Computed values

HfAuGa (space group #216) | r2SCAN-L | unit cell volume: 242.2 Å³ | number of atoms in the cell: 12
Mg3Au2Ag2 (space group R-3m) | EAM (force field) | unit cell volume (hexagonal axes, 21 atoms): 399.4 Å³